Computed values

r2SCAN gives φ-Al<sub>10</sub>Mn<sub>3</sub> an rms displacement of Mn along c at 298 K of 0.063 Å, a Mn RMS displacement ⊥ c at 298 K of 0.064 Å, an rms displacement of Al along c at 298 K of 0.087 Å and an Al RMS displacement ⊥ c at 298 K of 0.078 Å.
r2SCAN predicts that Al<sub>3</sub>YN<sub>4</sub> (Cm) has a r.m.s. amplitude of vibration of yttrium parallel to the a axis at 298 K of 0.071 Å, an rms displacement of Y along the b axis at 298 K of 0.065 Å, an rms displacement of Y along c at 298 K of 0.065 Å, a r.m.s. amplitude of vibration of aluminum parallel to the a axis at 298 K of 0.066 Å, an rms displacement of Al along the b axis at 298 K of 0.064 Å and an rms displacement of Al along c at 298 K of 0.065 Å.
r²SCAN+rVV10 predicts that Sr3GeO (Pnma) has a r.m.s. amplitude of vibration of oxygen parallel to the a axis at 298 K of 0.091 Å, an rms displacement of O along the b axis at 298 K of 0.091 Å and an rms displacement of O along c at 298 K of 0.091 Å.
r2SCAN gives Pt<sub>2</sub>ScSi (Cmcm) a r.m.s. amplitude of vibration of silicon parallel to the a axis at 298 K of 0.070 Å, an rms displacement of Si along the b axis at 298 K of 0.071 Å and an rms displacement of Si along c at 298 K of 0.069 Å.
r2SCAN gives terbium scandate (TbScO<sub>3</sub>) (Pnma) a r.m.s. amplitude of vibration of oxygen parallel to the a axis at 298 K of 0.076 Å, an rms displacement of O along the b axis at 298 K of 0.088 Å and an rms displacement of O along c at 298 K of 0.079 Å.
r2SCAN gives AIS (AgInS<sub>2</sub>) (R-3m) an rms displacement of Ag along c at 298 K of 0.119 Å, an Ag RMS displacement ⊥ c at 298 K of 0.161 Å, an rms displacement of In along c at 298 K of 0.113 Å, an In RMS displacement ⊥ c at 298 K of 0.092 Å, an rms displacement of S along c at 298 K of 0.106 Å and a S RMS displacement ⊥ c at 298 K of 0.106 Å.
r²SCAN+U gives TaNiBiO<sub>6</sub> (P4<sub>2</sub>nm) an rms displacement of Bi along c at 298 K of 0.055 Å, a Bi RMS displacement ⊥ c at 298 K of 0.066 Å, an rms displacement of Ni along c at 298 K of 0.061 Å, a Ni RMS displacement ⊥ c at 298 K of 0.070 Å, an rms displacement of Ta along c at 298 K of 0.057 Å and a Ta RMS displacement ⊥ c at 298 K of 0.067 Å.
r2SCAN predicts that SnPO<sub>4</sub>F (Pnma) has a r.m.s. amplitude of vibration of oxygen parallel to the a axis at 298 K of 0.120 Å, an rms displacement of O along the b axis at 298 K of 0.111 Å, an rms displacement of O along c at 298 K of 0.095 Å, a r.m.s. amplitude of vibration of fluorine parallel to the a axis at 298 K of 0.073 Å, an rms displacement of F along the b axis at 298 K of 0.136 Å and an rms displacement of F along c at 298 K of 0.104 Å.